We ran DFT (r2SCAN) on Ni2AsPO8 (Imm2) and found that its unit-cell volume (Z = 2) is 212.3 Å³.
When yttrium tantalate (Pmn2_1, #31) is calculated with DFT (PBEsol), the conventional cell volume (Z = 2) is 150.0 Å³.
We ran DFT (r2SCAN) on NbTaBaO6 (Pmc2_1, #26) and found that its cell volume (18 atoms) is 249.7 Å³.
We ran B3LYP on V2CAs (P63/mmc) and found that its unit-cell volume is 95.60 Å³, its number of formula units Z is 2 and its volume per atom is 11.95 Å³.
When CaSr3Ba12 (P4/mmm, #123) is calculated with DFT (r2SCAN), the cell volume V is 1022 Å³ and the number of atoms in the cell is 16.
When Zn2Hg3Se5 (Cm, #8) is calculated with vdW-DF2, the volume of the unit cell is 608.5 Å³ and the number of atoms in the cell is 20.
We ran DFT (r2SCAN) on Ca3NaSi8 (R-3m, #166) and found that its unit cell volume (hexagonal axes) is 805.7 Å³, its number of atoms in the cell is 36 and its volume per atom is 22.38 Å³.
When Ta2Sr4O9 (P-3c1, #165) is calculated with hybrid DFT (HSE06), the cell volume is 458.1 Å³ and the number of formula units Z is 2.